Simulation summary

| Crystal | Symmetry | System | Method | Result | measured |
|---|---|---|---|---|---|
| rhombohedral ordered ZnS0.5Te0.5 | R3m | -1.5% [0001] uniaxial strain | PBEsol | elastic constant C13 39.39 GPa; elastic constant C33 116.4 GPa; elastic constant C44 23.87 GPa; energy relative to the unstrained cell 1.867 meV/atom; uniaxial stress, positive in tension -1.445 GPa; Poisson's ratio (Hill average) 0.309 | - |
| trigonal HgMg2S3 | P3m1 | - | PBEsol | elastic constant C13 41.02 GPa; elastic constant C33 89.96 GPa; elastic constant C44 14.87 GPa; Poisson's ratio (Hill average) 0.368; longitudinal speed of sound in a polycrystal 4.466 km/s; transverse speed of sound in a polycrystal 2.039 km/s | - |
| AlB2N2P | I-4m2 | +1.2% biaxial strain in the (001) plane | PBEsol | elastic constant C13 129.9 GPa; elastic constant C33 371.8 GPa; elastic constant C44 191.9 GPa; energy relative to the unstrained cell 3.296 meV/atom; mean in-plane stress, positive in tension 4.714 GPa; Poisson's ratio (Hill average) 0.187 | - |
| Nb2RuCu | I4/mmm | - | r2SCAN | elastic constant C13 177.7 GPa; elastic constant C33 316.8 GPa; elastic constant C44 100.4 GPa; Drude plasma energy (mean over directions) 5.674 eV; Drude plasma energy (in the basal plane) 5.816 eV; Drude plasma energy (along c) 5.379 eV | - |
| wurtzite BP | - | - | PBEsol | elastic constant C13 28.32 GPa; elastic constant C33 464.4 GPa; elastic constant C44 133.7 GPa; Poisson's ratio (Hill average) 0.135; Vickers hardness (empirical estimate) 24.72 GPa; longitudinal speed of sound in a polycrystal 11.37 km/s | BP (F-43m): Poisson's ratio 0.19, Knoop hardness 3200 kgf/mm² (100 g load) |
| tetragonal MoTaW2 | P4mm | - | r2SCAN | elastic constant C13 177.3 GPa; elastic constant C33 472.0 GPa; elastic constant C44 112.0 GPa; Drude plasma energy (mean over directions) 7.121 eV; Drude plasma energy (in the basal plane) 7.122 eV; Drude plasma energy (along c) 7.120 eV | - |
| alpha-MoB2 | - | - | r2SCAN | elastic constant C13 229.2 GPa; elastic constant C33 407.2 GPa; elastic constant C44 156.1 GPa; Drude plasma energy (mean over directions) 8.371 eV; Drude plasma energy (in the basal plane) 8.039 eV; Drude plasma energy (along c) 8.999 eV | - |
| trigonal MgCdZnS3 | P3m1 | - | PBEsol | elastic constant C13 45.06 GPa; elastic constant C33 113.4 GPa; elastic constant C44 17.11 GPa; Poisson's ratio (Hill average) 0.355; longitudinal speed of sound in a polycrystal 4.981 km/s; transverse speed of sound in a polycrystal 2.364 km/s | - |
| tetragonal Ga2AlP2Sb | I-4m2 | - | LDA | elastic constant C13 57.48 GPa; elastic constant C33 112.6 GPa; elastic constant C44 52.76 GPa; Poisson's ratio (Hill average) 0.268; Vickers hardness (empirical estimate) 6.427 GPa; longitudinal speed of sound in a polycrystal 5.570 km/s | - |
| tetragonal TiH2 | - | P = 12 GPa | LDA | elastic constant C13 171.1 GPa; elastic constant C33 227.5 GPa; elastic constant C44 35.03 GPa; Poisson's ratio (Hill average) 0.409; longitudinal speed of sound in a polycrystal 7.704 km/s; transverse speed of sound in a polycrystal 3.027 km/s | - |
| Al2AsP | R-3m | - | LDA | elastic constant C13 74.64 GPa; elastic constant C33 153.1 GPa; elastic constant C44 59.47 GPa; Poisson's ratio (Hill average) 0.289; longitudinal speed of sound in a polycrystal 6.491 km/s; transverse speed of sound in a polycrystal 3.535 km/s | - |
| tetragonal TaMo2 | I4/mmm | in the unit cell of WMo2 | PBE | elastic constant C13 185.1 GPa; elastic constant C33 463.4 GPa; elastic constant C44 111.6 GPa; Poisson's ratio (Hill average) 0.308; longitudinal speed of sound in a polycrystal 5.840 km/s; transverse speed of sound in a polycrystal 3.075 km/s | - |
| tetragonal RuCoSi2 | P4/mmm | - | LDA | elastic constant C13 176.5 GPa; elastic constant C33 453.7 GPa; elastic constant C44 77.97 GPa; Poisson's ratio (Hill average) 0.348; longitudinal speed of sound in a polycrystal 6.960 km/s; transverse speed of sound in a polycrystal 3.363 km/s | - |
| tetragonal MoW2 | I4/mmm | in the unit cell of NbW2 | PBEsol | elastic constant C13 162.3 GPa; elastic constant C33 457.6 GPa; elastic constant C44 117.5 GPa; Poisson's ratio (Hill average) 0.289; longitudinal speed of sound in a polycrystal 5.242 km/s; transverse speed of sound in a polycrystal 2.857 km/s | - |